PtInGa2 (Cmcm)
functional: r2SCAN
electronic density of states at the Fermi level N(EF): 0.25 per eV per atom

Ca3Zn (Pnma)
functional: r2SCAN
electronic density of states at the Fermi level N(EF): 0.93 per eV per atom

Pd6AuZn (P4/mmm)
functional: r2SCAN
electronic density of states at the Fermi level N(EF): 1.03 per eV per atom

Nb3Ni6Al2 (Im-3m)
functional: r2SCAN
electronic density of states at the Fermi level N(EF): 0.82 per eV per atom

FeAl6 (Cmcm)
functional: r2SCAN
electronic density of states at the Fermi level N(EF): 0.33 per eV per atom

FeNi8B2 (C2/m)
functional: r2SCAN
electronic density of states at the Fermi level N(EF): 0.69 per eV per atom

MnRu4Al3 (Pmmm)
functional: r2SCAN
electronic density of states at the Fermi level N(EF): 0.74 per eV per atom

Ba3Cu2Ga3 (C2/m)
functional: r2SCAN
electronic density of states at the Fermi level N(EF): 0.65 per eV per atom

Mn8Co2C (Pmmm)
functional: r2SCAN
electronic density of states at the Fermi level N(EF): 0.65 per eV per atom

La4ScAg3 (Pmmm)
functional: r2SCAN
electronic density of states at the Fermi level N(EF): 0.95 per eV per atom

CaBe2Ge2-type SmNi2As2
functional: r2SCAN
electronic density of states at the Fermi level N(EF): 0.33 per eV per atom

Ni2TaGa (P6_3/mmc)
functional: r2SCAN
electronic density of states at the Fermi level N(EF): 0.57 per eV per atom

Ba2ZnSnTe5 (Cmc2_1)
functional: r2SCAN+rVV10
electronic density of states at the Fermi level N(EF): 0.19 per eV per atom

LiBa2Ag3Sb4 (P-4m2)
functional: r2SCAN+rVV10
electronic density of states at the Fermi level N(EF): 0.31 per eV per atom

ScZr4Ti (C2/c)
functional: r2SCAN
electronic density of states at the Fermi level N(EF): 1.06 per eV per atom

BaBiO3 (C2/m)
functional: r2SCAN
electronic density of states at the Fermi level N(EF): 0.14 per eV per atom

Mg4GaGe3 (Pmm2)
functional: r2SCAN
electronic density of states at the Fermi level N(EF): 0.29 per eV per atom

Ti2Te (C2/m)
functional: r2SCAN
electronic density of states at the Fermi level N(EF): 0.62 per eV per atom

Ca2PdIn6 (P-3m1)
functional: r2SCAN
electronic density of states at the Fermi level N(EF): 0.44 per eV per atom

MoRhSi (Pnma)
functional: r2SCAN
electronic density of states at the Fermi level N(EF): 0.25 per eV per atom

TiMoRe (Cmcm)
functional: r2SCAN
electronic density of states at the Fermi level N(EF): 0.42 per eV per atom

Ti2VCo (P4/mmm)
functional: r2SCAN
electronic density of states at the Fermi level N(EF): 0.85 per eV per atom

Y5GaSi2 (I4/mcm)
functional: r2SCAN
electronic density of states at the Fermi level N(EF): 0.53 per eV per atom

Tl3Mn2PuSe6 (C2/m)
functional: r2SCAN+rVV10
electronic density of states at the Fermi level N(EF): 0.33 per eV per atom

CaThGa3 (Cmcm)
functional: r2SCAN
electronic density of states at the Fermi level N(EF): 0.41 per eV per atom

BaAu2AlGe (P4/nmm)
functional: r2SCAN
electronic density of states at the Fermi level N(EF): 0.44 per eV per atom

Ni3Au2Al2 (R-3m)
functional: r2SCAN
electronic density of states at the Fermi level N(EF): 0.49 per eV per atom

SrAuSi2 (P21/m)
functional: r2SCAN
electronic density of states at the Fermi level N(EF): 0.23 per eV per atom

CaAg2IrF8 (P2/m)
functional: r2SCAN
electronic density of states at the Fermi level N(EF): 0.31 per eV per atom

Y2PtGe6 (Cmce)
functional: r2SCAN
electronic density of states at the Fermi level N(EF): 0.18 per eV per atom

La4Ni3Zn (Pmm2)
functional: r2SCAN
electronic density of states at the Fermi level N(EF): 0.90 per eV per atom

Cu2Sb (C2/m)
functional: r2SCAN+rVV10
electronic density of states at the Fermi level N(EF): 0.31 per eV per atom